First-principles data

crystal  symmetry  method  remark  result
AgAsF7  Imma  r2SCAN meta-GGA  -  magnetic moment 0.00 μB/formula unit
AlBe6CuSe8  P-42m  HSE06 hybrid DFT  -  magnetic moment per formula unit 0.00 μB
Al6Ga2Mn  P-62m  r2SCAN meta-GGA  -  magnetic moment per formula unit 2.67 μB
OsCd3Hg8Te8S4  Cm  HSEsol  -  net magnetic moment 0.00 μB/formula unit
CdMg2O3  C2/m  r²SCAN+rVV10  -  magnetic moment per formula unit 0.00 μB
Ti3Ba3O8  C2/m  r2SCAN meta-GGA  the magnetic order is undecided  net magnetisation per formula unit 2.00 μB
PuCrSr2O6  P-1  r²SCAN+U  -  magnetic moment per formula unit 0.00 μB
Ni3AgO4  Cmmm  r²SCAN+U  -  total spin moment 0.00 μB per formula unit
CuCo  Pmmn  DFT (PBE)  another spin order may be lower  net magnetisation per formula unit 1.51 μB
AlY3C3  Pnma  r2SCAN meta-GGA  -  magnetic moment per formula unit 0.00 μB
Sr4BiMoH4  Cmmm  DFT (PBEsol)  another spin order may be lower  magnetic moment 4.73 μB per formula unit
Gd2BaSe4  Pnma  PBE+U  -  magnetic moment 0.00 μB/formula unit